1. CoAu$_{2}$In$_{2}$ (P3m1): optPBE-vdW volume of the conventional unit cell 99.74 Å³, number of atoms in the cell 5
2. ordered Zn$_{0.5}$Hg$_{0.5}$S$_{0.5}$Se$_{0.5}$ (P3m1): rVV10+U volume of the unit cell (4 atoms) 100.6 Å³
3. Zn$_{5}$S$_{4}$Te (I-4m2): Stillinger-Weber (force field) unit cell volume 433.6 Å³, number of formula units Z 2
4. H$_{3}$B$_{7}$O$_{9}$ (R3): DFT-PBE conventional cell volume (hexagonal axes, Z = 3) 1538 Å³, volume per atom 26.99 Å³
5. Li$_{2}$ZnTiO$_{4}$ (P2$_{1}$): DFT-r2SCAN unit-cell volume (48 atoms) 539.5 Å³
6. Na$_{2}$HfCl$_{4}$Br$_{2}$ (C2/m): DFT-r2SCAN volume of the unit cell (Z = 2) 525.1 Å³
7. LaCuTi2O6 (P4/mmm): DFT-PBE volume of the unit cell 118.0 Å³, number of atoms in the cell 10
8. KScRu$_{2}$O$_{6}$ (P4/mmm): r2SCAN+rVV10 volume of the conventional unit cell 114.2 Å³, number of formula units Z 1
9. CaLaCu$_{4}$ (Imm2): HISS volume of the unit cell 242.2 Å³, number of formula units Z 2
10. ordered Cd$_{0.75}$Zn$_{0.25}$S$_{0.25}$Te$_{0.75}$ (R3m): DFT (LDA) unit-cell volume (hexagonal axes) 709.3 Å³, number of atoms in the cell 24, volume per atom 29.55 Å³
11. MoGe (P4/nmm): DFT (LDA) unit cell volume (Z = 2) 58.45 Å³
12. Ti$_{2}$ON (P6$_{3}$/mmc): DFT-r2SCAN volume of the conventional unit cell 77.76 Å³, number of atoms in the cell 8